Computed values

Substitutional silicon on the gallium site complexed with substitutional tin on the gallium site in monoclinic Ga2O3 was studied in PBE0, where its pairing energy (positive means attraction) for (Si_Ga–Sn_Ga)^{••} formed from Si_Ga^{•} + Sn_Ga^{•} equals -0.30 eV. GaVHf (space group P4/nmm) was studied in r²SCAN, where its bulk modulus K equals 132 GPa.